{"formula": "PdGeF6", "sg": "Fm-3m, cubic", "xc": "HSE", "total magnetic moment per formula unit [Bohr magnetons]": 0.00}
{"formula": "Al2MgSiAs4", "sg": "I-4, tetragonal", "xc": "r²SCAN", "net magnetic moment [μB/formula unit]": 0.00}